Calculated properties

1. LiBO2 (Pmc21): r²SCAN density 2.88 g/cm³, energy above competing phases 73 meV/atom, cohesive energy 5.85 eV/atom [experimental value: LiBO2 (phase not stated): density 2.18 g/cm³ (298 K, monoclinic)]
2. N₂Np₂Se (P3̄m1): r²SCAN density 10.83 g/cm³, energy above competing phases -116 meV/atom, cohesive energy 5.95 eV/atom
3. FeGaGe₂Mn (P3m1): r²SCAN density 7.12 g/cm³, cohesive energy 3.71 eV/atom, states at Fermi level 0.292 per eV per atom
4. HInPd₃ (Pm3̄m): r²SCAN density 10.85 g/cm³, energy above competing phases -28 meV/atom, states at Fermi level 0.09 per eV per atom
5. α-CsCl (Pm-3m): GGA-PBE density 3.76 g/cm³, energy above competing phases 47 meV/atom, cohesive energy 3.03 eV/atom [experimental value: density 3.988 g/cm³ (CsCl type), cohesive energy 153.1 kcal/mol]
6. CuK₂S₄V (Fddd): r²SCAN density 2.67 g/cm³, energy above competing phases 17 meV/atom, cohesive energy 3.94 eV/atom
7. HfN₄Ti₃ (P6̄m2): GGA-PBEsol density 7.969 g/cm³, mean distance to the nearest neighbour 2.135 Å, lattice constant a 2.972 Å, lattice constant c 10.30 Å, mean distance from the Ti site to its 6 nearest neighbours 2.127 Å
8. LuVS4 (I41/amd): r²SCAN density 4.230 g/cm³, mean distance to the nearest neighbour 2.235 Å, lattice constant a 8.794 Å, lattice constant c 7.191 Å, mean distance from the S site to its first shell of neighbours 2.130 Å
9. Ag₂BaC₄ (P6/mmm): r2SCAN+rVV10 density 4.94 g/cm³, energy above competing phases 645 meV/atom, cohesive energy 5.13 eV/atom
10. AlF₆Li₃ (R3̄c): r2SCAN+rVV10 density 2.32 g/cm³, energy above competing phases 52 meV/atom, cohesive energy 4.85 eV/atom
11. C₂CsO₆Sc (R3̄m): r²SCAN density 3.39 g/cm³, cohesive energy 5.96 eV/atom
12. Ba₂BiIO₃ (P2/m): r2SCAN+rVV10 density 5.81 g/cm³, energy above competing phases 62 meV/atom, cohesive energy 4.67 eV/atom
13. F₆KRb₂Tl (Fm3̄m): r²SCAN density 4.40 g/cm³, energy above competing phases 26 meV/atom, cohesive energy 3.61 eV/atom
14. AgK₃Sr (Cmcm): r2SCAN+rVV10 density 1.87 g/cm³, energy above competing phases 42 meV/atom, cohesive energy 1.64 eV/atom, states at Fermi level 0.63 per eV per atom
15. F₅Li₄Na (R3̄m): r²SCAN density 2.77 g/cm³, energy above competing phases 28 meV/atom, cohesive energy 4.28 eV/atom
16. CdIn₂S₄ (Fd3̄m): r²SCAN density 4.80 g/cm³, energy above competing phases -35 meV/atom, cohesive energy 3.34 eV/atom [experimental value: density 4.85 g/cm³ (cadmoindite, given as specific gravity)]